Computed values

Formula, Symmetry, Method, Cell volume V [Å³], Number of formula units Z
CsKTe3, Imm2, r²SCAN+rVV10, 399.0, 2